Calculated properties

Within r2SCAN + spin-orbit coupling, monoclinic Au1 Ba1 Te3 Y1 in P2_1/m is found to have a valence spin splitting of 0.00 meV, a valence spin splitting coefficient α of 0.00 eV Å, a conduction spin splitting of 0.00 meV and a conduction spin splitting coefficient α of 0.00 eV Å. triclinic C32H22Cd2N6O14 in P-1 was studied in r2SCAN + spin-orbit coupling, where its valence spin splitting equals 0.00 meV, its valence spin splitting coefficient α equals 0.00 eV Å, its conduction spin splitting equals 0.00 meV and its conduction spin splitting coefficient α equals 0.00 eV Å. tetragonal Cr1 Na4 O5 in I4 was studied in r2SCAN + spin-orbit coupling, where its valence spin splitting equals 0.00 meV and its conduction spin splitting equals 4 meV. triclinic C5H6Br2S5 in P-1 was studied in r2SCAN + spin-orbit coupling, where its valence spin splitting equals 0.00 meV, its valence spin splitting coefficient α equals 0.00 eV Å, its conduction spin splitting equals 0.00 meV and its conduction spin splitting coefficient α equals 0.00 eV Å. triclinic C18H12O4S4 in P-1 was studied in r2SCAN + spin-orbit coupling, where its valence spin splitting equals 0.00 meV, its valence spin splitting coefficient α equals 0.00 eV Å, its conduction spin splitting equals 0.00 meV and its conduction spin splitting coefficient α equals 0.00 eV Å. Within r2SCAN + spin-orbit coupling, orthorhombic F1 H1 Mg1 in Pmn2_1 is found to have a valence spin splitting of 0.00 meV and a conduction spin splitting of 0.00 meV. LiSbO3 in Pnna was studied in r2SCAN + spin-orbit coupling, where its valence spin splitting equals 0.00 meV, its valence spin splitting coefficient α equals 0.00 eV Å, its conduction spin splitting equals 0.00 meV and its conduction spin splitting coefficient α equals 0.00 eV Å. rhombohedral Cl6 In2 La1 Tl1 in R3 was studied in r2SCAN + spin-orbit coupling, where its valence spin splitting equals 0.00 meV and its conduction spin splitting equals 160 meV. CuHgPaTe3 in P21/m was studied in r2SCAN + spin-orbit coupling, where its valence spin splitting equals 0.00 meV, its valence spin splitting coefficient α equals 0.00 eV Å, its conduction spin splitting equals 0.00 meV and its conduction spin splitting coefficient α equals 0.00 eV Å. C13H9NO5 in P-1 was studied in r2SCAN + spin-orbit coupling, where its valence spin splitting equals 0.00 meV, its valence spin splitting coefficient α equals 0.00 eV Å, its conduction spin splitting equals 0.00 meV and its conduction spin splitting coefficient α equals 0.00 eV Å. Within r2SCAN + spin-orbit coupling, NaTlWS4 in P21/m is found to have a valence spin splitting of 0.00 meV, a valence spin splitting coefficient α of 0.00 eV Å, a conduction spin splitting of 0.00 meV and a conduction spin splitting coefficient α of 0.00 eV Å. Within r2SCAN + spin-orbit coupling, C13H9CdN5S5 in P-1 is found to have a valence spin splitting of 0.00 meV, a valence spin splitting coefficient α of 0.00 eV Å, a conduction spin splitting of 0.00 meV and a conduction spin splitting coefficient α of 0.00 eV Å. monoclinic As1 Te1 in C2 was studied in r2SCAN + spin-orbit coupling, where its valence spin splitting equals 33 meV, its valence spin splitting coefficient α equals 0.28 eV Å and its conduction spin splitting equals 130 meV. orthorhombic Cl2 Na5 S4 Sb1 in Amm2 was studied in r2SCAN + spin-orbit coupling, where its valence spin splitting equals 0.00 meV and its conduction spin splitting equals 0.00 meV. Within r2SCAN + spin-orbit coupling, Ba2LuTaO6 in Fm-3m is found to have a valence spin splitting of 0.00 meV, a valence spin splitting coefficient α of 0.00 eV Å, a conduction split off energy of 0.29 eV, a conduction spin splitting of 0.00 meV and a conduction spin splitting coefficient α of 0.00 eV Å. hexagonal As1 Ga1 O1 Sr1 in P6_3mc was studied in r2SCAN + spin-orbit coupling, where its valence spin splitting equals 0.00 meV, its conduction spin splitting equals 0.00 meV and its conduction spin splitting coefficient α equals 0.24 eV Å. monoclinic Bi1 F8 Ta1 in P2_1/m was studied in r2SCAN + spin-orbit coupling, where its valence spin splitting equals 0.00 meV, its valence spin splitting coefficient α equals 0.00 eV Å, its conduction spin splitting equals 0.00 meV and its conduction spin splitting coefficient α equals 0.00 eV Å. hexagonal Ba1 O3 Pt1 in P6_3mc was studied in r2SCAN + spin-orbit coupling, where its valence spin splitting equals 0.00 meV and its conduction spin splitting equals 0.00 meV. Within r2SCAN + spin-orbit coupling, orthorhombic Fr2 Ni3 Se4 in Fmmm is found to have a valence spin splitting of 0.00 meV, a valence spin splitting coefficient α of 0.00 eV Å, a conduction spin splitting of 0.00 meV and a conduction spin splitting coefficient α of 0.00 eV Å. cubic Al1 F6 Rb2 Tl1 in Fm-3m was studied in r2SCAN + spin-orbit coupling, where its valence spin splitting equals 0.00 meV, its valence spin splitting coefficient α equals 0.00 eV Å, its conduction spin splitting equals 0.00 meV and its conduction spin splitting coefficient α equals 0.00 eV Å. Within r2SCAN + spin-orbit coupling, orthorhombic La4 N2 Se3 in Pnma is found to have a valence spin splitting of 0.00 meV, a valence spin splitting coefficient α of 0.00 eV Å, a conduction spin splitting of 0.00 meV and a conduction spin splitting coefficient α of 0.00 eV Å. KLiAl2Cl8 in R-3 was studied in r2SCAN + spin-orbit coupling, where its valence spin splitting equals 0.00 meV, its valence spin splitting coefficient α equals 0.00 eV Å, its conduction spin splitting equals 0.00 meV and its conduction spin splitting coefficient α equals 0.00 eV Å. Within r2SCAN + spin-orbit coupling, LiVOF4 in P21/c is found to have a valence spin splitting of 0.00 meV, a valence spin splitting coefficient α of 0.00 eV Å, a conduction spin splitting of 0.00 meV and a conduction spin splitting coefficient α of 0.00 eV Å. monoclinic Cu1 H4 Mg1 Na1 in P2_1/m was studied in r2SCAN + spin-orbit coupling, where its valence spin splitting equals 0.00 meV, its valence spin splitting coefficient α equals 0.00 eV Å, its conduction spin splitting equals 0.00 meV and its conduction spin splitting coefficient α equals 0.00 eV Å.